DFT results

Compound, Symmetry, Case, Method, Result
Sc₅GeO₅, C2/m, -, DFT (r2SCAN), Vzz(Ge) 1.62 ×10²¹ V/m²; Ge quadrupolar asymmetry parameter ηQ 0.88; absolute value of the nuclear quadrupole coupling constant of germanium 7.70 MHz; highest pure quadrupole resonance frequency of germanium 1.20 MHz
Ca₅PdAg₄ intermetallic, P4/mmm, -0.5% [100] uniaxial strain, hybrid DFT (HSE06), computed E_gap 0.0 eV